Crystal & Space group & Theory & Mean Bader charge (Ni) [e] & Mean Bader charge (Zn) [e] & Mean Bader charge (Sb) [e] \\
\hline
Ni5ZnSb & P4/mmm & r2SCAN meta-GGA & -0.11 & 0.31 & 0.23 \\